DFT results

Within r2SCAN meta-GGA, V2Zn3Pb3TeO14 in P321, trigonal is found to have a position of the strongest Raman peak of 865 cm⁻¹, an area percentage of the strongest Raman peak of 21, a scattering efficiency of the strongest Raman line of 320 ×10⁻⁹ per cm per sr, a differential Raman cross section per unit volume summed over all lines of 1500 ×10⁻⁹ per cm per sr and an average ion-clamped dielectric constant of 4.18. Within r2SCAN meta-GGA, MgInF5 in C2/c is found to have a position of the strongest Raman peak of 568 cm⁻¹, an area percentage of the strongest Raman peak of 36, a scattering efficiency of the strongest Raman line of 14 ×10⁻⁹ per cm per sr, a differential Raman cross section per unit volume summed over all lines of 38 ×10⁻⁹ per cm per sr and an average ion-clamped dielectric constant of 2.11. Within r²SCAN+rVV10 and r²SCAN, CdBeTe2 in I-42d is found to have a position of the strongest Raman peak of 74 cm⁻¹, an area percentage of the strongest Raman peak of 42, a scattering efficiency of the strongest Raman line of 1400 ×10⁻⁹ per cm per sr, a differential Raman cross section per unit volume summed over all lines of 3400 ×10⁻⁹ per cm per sr and an average ion-clamped dielectric constant of 7.36. Zn2BiSbO6 in R3, rhombohedral was studied in r2SCAN meta-GGA, where its position of the strongest Raman peak equals 105 cm⁻¹, its area percentage of the strongest Raman peak equals 14, its scattering efficiency of the strongest Raman line equals 180 ×10⁻⁹ per cm per sr, its differential Raman cross section per unit volume summed over all lines equals 1200 ×10⁻⁹ per cm per sr and its average ion-clamped dielectric constant equals 4.59. BiTeCl in P6_3mc, hexagonal was studied in r²SCAN+rVV10 and r²SCAN, where its position of the strongest Raman peak equals 103 cm⁻¹, its area percentage of the strongest Raman peak equals 42, its scattering efficiency of the strongest Raman line equals 4900 ×10⁻⁹ per cm per sr, its differential Raman cross section per unit volume summed over all lines equals 12000 ×10⁻⁹ per cm per sr and its average ion-clamped dielectric constant equals 8.31. In2SeS in P3m1, trigonal was studied in r²SCAN+rVV10 and r²SCAN, where its position of the strongest Raman peak equals 354 cm⁻¹, its area percentage of the strongest Raman peak equals 33, its scattering efficiency of the strongest Raman line equals 4300 ×10⁻⁹ per cm per sr, its differential Raman cross section per unit volume summed over all lines equals 13000 ×10⁻⁹ per cm per sr and its average ion-clamped dielectric constant equals 6.40. Within r2SCAN meta-GGA, Ti2CaO5 in Pbam, orthorhombic is found to have a position of the strongest Raman peak of 637 cm⁻¹, an area percentage of the strongest Raman peak of 25, a scattering efficiency of the strongest Raman line of 360 ×10⁻⁹ per cm per sr, a differential Raman cross section per unit volume summed over all lines of 1400 ×10⁻⁹ per cm per sr and an average ion-clamped dielectric constant of 4.86. Within r²SCAN+rVV10 and r²SCAN, Al2Cu2Te3S in C2, monoclinic is found to have a position of the strongest Raman peak of 226 cm⁻¹, an area percentage of the strongest Raman peak of 37, a scattering efficiency of the strongest Raman line of 2100 ×10⁻⁹ per cm per sr, a differential Raman cross section per unit volume summed over all lines of 5700 ×10⁻⁹ per cm per sr and an average ion-clamped dielectric constant of 8.09. Cd3HgTe4 in P-43m, cubic was studied in r²SCAN+rVV10 and r²SCAN, where its position of the strongest Raman peak equals 129 cm⁻¹, its area percentage of the strongest Raman peak equals 58, its scattering efficiency of the strongest Raman line equals 600 ×10⁻⁹ per cm per sr, its differential Raman cross section per unit volume summed over all lines equals 1000 ×10⁻⁹ per cm per sr and its average ion-clamped dielectric constant equals 8.77.